Computed values

According to vdW-DF-cx, corundum-type V2O3 has a spin moment at the V site of 0.82 Bohr magnetons. Experiment gives it an ordered moment of 1.2 μB (for V).